Calculated properties

Crystal, Symmetry, Method, Result
CsRb2AuO, "P4/mmm, no. 123", r²SCAN+rVV10, Rb quadrupolar coupling magnitude 66.5 MHz; highest Rb NQR frequency 33.3 MHz; electric field gradient Vzz at O -1.56 ×10²¹ V/m²; electric field gradient asymmetry η at the oxygen nucleus 0.00; O quadrupolar coupling magnitude 0.966 MHz; highest O NQR frequency 0.290 MHz
LaZrTaIr2, "I-4m2, no. 119", DFT-r2SCAN, Zr quadrupolar coupling magnitude 51.9 MHz; highest Zr NQR frequency 15.6 MHz; electric field gradient Vzz at Ta 18.8 ×10²¹ V/m²; electric field gradient asymmetry η at the tantalum nucleus 0.00; Ta quadrupolar coupling magnitude 1438 MHz; highest Ta NQR frequency 308 MHz
CoTaTe2, "P21/c, no. 14", r²SCAN+rVV10, Ta quadrupolar coupling magnitude 1811 MHz; highest Ta NQR frequency 373 MHz
Cs6Au3I2Br, "C2/m, no. 12", r²SCAN+rVV10, Br quadrupolar coupling magnitude 8.34 MHz; highest Br NQR frequency 4.18 MHz
AlNb(PO4)2(SO4), "Cc, no. 9", DFT-r2SCAN, Nb quadrupolar coupling magnitude 59.9 MHz; highest Nb NQR frequency 9.64 MHz; electric field gradient Vzz at S -2.61 ×10²¹ V/m²; electric field gradient asymmetry η at the sulfur nucleus 0.38; S quadrupolar coupling magnitude 4.38 MHz; highest S NQR frequency 2.24 MHz
Sc2Co3Cu, "R-3m, no. 166", DFT-r2SCAN, Co quadrupolar coupling magnitude 16.3 MHz; highest Co NQR frequency 3.44 MHz; electric field gradient Vzz at Cu -6.11 ×10²¹ V/m²; electric field gradient asymmetry η at the copper nucleus 0.00; Cu quadrupolar coupling magnitude 32.5 MHz; highest Cu NQR frequency 16.3 MHz
PdCuAg, "Cmcm, no. 63", DFT-r2SCAN, Cu quadrupolar coupling magnitude 8.16 MHz; highest Cu NQR frequency 4.09 MHz; electric field gradient Vzz at Ag 0.93 ×10²¹ V/m²; electric field gradient asymmetry η at the silver nucleus 0.39
MoNi2Rh, "Pmmn, no. 59", DFT-r2SCAN, Ni quadrupolar coupling magnitude 5.22 MHz; highest Ni NQR frequency 2.72 MHz; electric field gradient Vzz at Rh 6.45 ×10²¹ V/m²; electric field gradient asymmetry η at the rhodium nucleus 0.66
LaZnFeTiO6, Pc, r²SCAN+U, Zn quadrupolar coupling magnitude 34.6 MHz; highest Zn NQR frequency 9.92 MHz; electric field gradient Vzz at Fe -3.50 ×10²¹ V/m²; electric field gradient asymmetry η at the iron nucleus 0.33; electric field gradient Vzz at Ti -4.86 ×10²¹ V/m²; electric field gradient asymmetry η at the titanium nucleus 0.71
2H-NbS2, "P63/mmc, no. 194", r²SCAN+rVV10, S quadrupolar coupling magnitude 2.64 MHz; highest S NQR frequency 1.32 MHz
La2Rh3PdSn4, P-4m2, DFT-r2SCAN, Pd quadrupolar coupling magnitude 87.5 MHz; highest Pd NQR frequency 26.3 MHz
GdNiGa4, Cmcm, DFT-r2SCAN, Ni quadrupolar coupling magnitude 6.52 MHz; highest Ni NQR frequency 3.27 MHz
MnGaBrCl4, "C2/m, no. 12", r²SCAN+U+rVV10, Ga quadrupolar coupling magnitude 22.3 MHz; highest Ga NQR frequency 11.3 MHz; electric field gradient Vzz at Br -17.2 ×10²¹ V/m²; electric field gradient asymmetry η at the bromine nucleus 0.31; Br quadrupolar coupling magnitude 128 MHz; highest Br NQR frequency 65.1 MHz
MgCo2Mn4O12, "C2, no. 5", r²SCAN+U+rVV10, Co quadrupolar coupling magnitude 36.7 MHz; highest Co NQR frequency 7.37 MHz
Ca2HfTaAs4, "P2/m, no. 10", DFT-r2SCAN, Ta quadrupolar coupling magnitude 762 MHz; highest Ta NQR frequency 156 MHz
Ta6CrGa2, "P-62m, no. 189", DFT-r2SCAN, Ga quadrupolar coupling magnitude 31.1 MHz; highest Ga NQR frequency 15.5 MHz
CaV2O5, "Pmmn, no. 59", r²SCAN+U, V quadrupolar coupling magnitude 11.2 MHz; highest V NQR frequency 2.37 MHz
La2Au3As3, "P63/mcm, no. 193", r²SCAN+rVV10, As quadrupolar coupling magnitude 125 MHz; highest As NQR frequency 67.2 MHz
CsK(BH4)2, "R-3m, no. 166", DFT-r2SCAN, K quadrupolar coupling magnitude 0.041 MHz; highest K NQR frequency 0.021 MHz; electric field gradient Vzz at B -0.127 ×10²¹ V/m²; electric field gradient asymmetry η at the boron nucleus 0.00; B quadrupolar coupling magnitude 0.124 MHz; highest B NQR frequency 0.062 MHz
Sc2CoAl4Ge2, "I4/mmm, no. 139", DFT-r2SCAN, Co quadrupolar coupling magnitude 32.7 MHz; highest Co NQR frequency 7.01 MHz; electric field gradient Vzz at Al 3.84 ×10²¹ V/m²; electric field gradient asymmetry η at the aluminum nucleus 0.97; Al quadrupolar coupling magnitude 13.6 MHz; highest Al NQR frequency 3.62 MHz
RbTiPo2, C2/c, r²SCAN+rVV10, Ti quadrupolar coupling magnitude 19.1 MHz; highest Ti NQR frequency 4.08 MHz; electric field gradient Vzz at Po 12.4 ×10²¹ V/m²; electric field gradient asymmetry η at the polonium nucleus 0.36
Ra3Al2Ge2, "Immm, no. 71", DFT-r2SCAN, Ge quadrupolar coupling magnitude 11.6 MHz; highest Ge NQR frequency 1.88 MHz
Ca2CrH6, "Fm-3m, no. 225", DFT-r2SCAN, Cr quadrupolar coupling magnitude 22.9 MHz; highest Cr NQR frequency 11.5 MHz; electric field gradient Vzz at H 0.60 ×10²¹ V/m²; electric field gradient asymmetry η at the hydrogen nucleus 0.29; H quadrupolar coupling magnitude 0.042 MHz; highest H NQR frequency 0.034 MHz
Ba2PtGaAl2, P4mm, DFT-r2SCAN, Al quadrupolar coupling magnitude 6.33 MHz; highest Al NQR frequency 1.89 MHz